{"compound": "Cs2AgCl", "space_group": "P4/mmm, tetragonal", "method": "hybrid DFT (HSE06)", "unit-cell volume (Z = 1) [Å³]": 164.7}
{"compound": "SnGeSeTe", "space_group": "R3m, rhombohedral", "method": "rVV10", "unit-cell volume (hexagonal axes) [Å³]": 351.3, "number of formula units Z": 3}